{"compound": "orthorhombic Ni3Al2Si", "space_group": "Cmmm", "method": "r2SCAN", "average QTAIM atomic volume of Ni [Å^3]": 14.4, "average QTAIM atomic volume of Al [Å^3]": 6.0, "average QTAIM atomic volume of Si [Å^3]": 13.6}
{"compound": "tetragonal CaGaN", "space_group": "P4/nmm", "method": "HSE06 with spin–orbit coupling", "300 K intrinsic carrier concentration [per cm³]": 3.2e+21, "600 K intrinsic carrier concentration [per cm³]": 3.2e+21, "900 K intrinsic carrier concentration [per cm³]": 3.2e+21}
{"compound": "orthorhombic BaAl2Si2", "space_group": "Pnma", "method": "r²SCAN with spin–orbit coupling", "remark": "The undoped crystal's own electrons and holes change the coefficient by 10 μV/K or more up to 10²⁰ per cm³ at 300 K, up to 10²⁰ at 600 K and up to 10²¹ at 900 K, and the second set's often at heavier doping and lower temperature too. Those values, of which some even have their sign reversed, hang on the overlap, and on giving electrons and holes the same relaxation time. r2SCAN can close a real gap. HSE06 gives these bands no gap", "undoped thermopower at room temperature with ∇T along c [μV K⁻¹]": 22, "undoped thermopower at 600 K with ∇T along c [μV K⁻¹]": 32, "undoped thermopower at 900 K with ∇T along c [μV K⁻¹]": 43}
{"compound": "orthorhombic Ba4InTaO8", "space_group": "Cmmm", "method": "HSE06", "ε_∞": 3.90, "index of refraction (n)": 1.97, "birefringence": 0.023, "electronic zero-frequency reflectivity R(0)": 0.107, "α_e [Å³ per formula unit]": 27.2}
{"compound": "orthorhombic Rb2LiPS4", "space_group": "Fddd", "method": "r²SCAN+rVV10", "electron effective mass along a [mₑ]": 1.6, "electron effective mass along the c axis [mₑ]": 3.2, "effective mass of electrons along the crystallographic b axis [mₑ]": 9.3}
{"compound": "Co2Al2Si", "space_group": "P-3m1", "system": "-2% uniaxial strain along [0001]", "method": "HSE06", "frequency of the lowest Γ-point optical mode (negative values denote imaginary frequencies) [cm-1]": 247.6}
{"compound": "(100) tetragonal K2CdSnS4 surface", "space_group": "I-4", "system": "d_slab = 10.9 Å", "method": "PBEsol", "surface ionisation energy [eV]": 5.8}
{"compound": "TaNi2Pt8", "space_group": "C2/m", "method": "r2SCAN", "mass per unit volume [g cm⁻³]": 19}
{"compound": "cubic TiRe(110)/tetragonal AgInSe2(110)", "method": "r²SCAN+rVV10 with HSE06 band edges", "remark": "this method failed a lab check: a barrier's change between two metals on one substrate", "n-SBH [eV]": -0.40, "p-SBH [eV]": 1.28}
{"compound": "Ba3Al10TiO20", "space_group": "C2/m", "method": "r2SCAN", "average QTAIM charge of Ba [e]": 1.64, "average QTAIM charge of Al [e]": 2.57, "average QTAIM charge of Ti [e]": 2.36, "average QTAIM charge of O [e]": -1.65}
{"compound": "Ni-diopside (CaNiSi2O6)", "system": "(110) surface plane, outermost layer O (out of SiO2), subsurface SiO (out of SiO2) and O, from the bulk band edges", "method": "r²SCAN+U", "surface electron affinity (EA) [eV]": 3.3}
{"compound": "InTe5", "space_group": "Cm", "method": "r²SCAN+rVV10", "hyperbolic bandwidth [eV]": 0.00, "C*_ab": 2, "CIE 1976 lightness (L*)": 90.3, "CIELAB a*": 0.00, "color coordinate b*": -1, "smallest principal plasma frequency ħω_p [eV]": 3.96}